First-principles data

Calculations on SrMg2Pt (R3m) with PET-MAD-S 1.6 (machine-learned potential) yield a unit cell volume (hexagonal axes, Z = 3) of 316.6 Å³.
Calculations on Mg3Hg2ZnTe6 (P3m1) with DFT-PBE yield a unit cell volume (12 atoms) of 413.3 Å³ and a volume per atom of 34.44 Å³.
Calculations on YVO4 (I4_1/amd) with PET-OMAD-S (machine-learned potential) yield a unit cell volume of 315.2 Å³, a number of atoms in the cell of 24 and a volume per atom of 13.13 Å³.
Calculations on Zn2GaSe2 (Pmm2) with r2SCAN+rVV10 yield a unit cell volume (Z = 4) of 436.6 Å³.
Calculations on La2Au4ZnGe3 (P-4m2) with DFT (r2SCAN) yield a unit cell volume (Z = 1) of 208.0 Å³.
With r2SCAN+rVV10, we obtain for CaCdBi2 (I4/mmm) a unit cell volume (Z = 4) of 460.8 Å³ and a volume per atom of 28.80 Å³.
With DFT-PBEsol, we obtain for CdZnSSe (Pmm2) a unit cell volume (4 atoms) of 93.61 Å³ and a volume per atom of 23.40 Å³.
With DFT-PBEsol, we obtain for VMo2N3 (P-3m1) a unit cell volume of 111.8 Å³, a number of formula units Z of 2 and a volume per atom of 9.318 Å³.
With DFT-PBEsol, we obtain for K2RuNbO6 (Imma) a unit cell volume of 567.2 Å³ and a number of atoms in the cell of 40.
With DFT (r2SCAN), we obtain for TiWN (Cm) a unit cell volume of 217.5 Å³, a number of formula units Z of 6 and a volume per atom of 12.08 Å³.
Calculations on GaAlPBi (Pm) with PET-OMat-S (machine-learned potential) yield a unit cell volume (Z = 2) of 214.4 Å³.
With PET-MAD-S 1.6 (machine-learned potential), we obtain for CsLiHgF6 (P-31c) a unit cell volume (18 atoms) of 334.9 Å³ and a volume per atom of 18.61 Å³.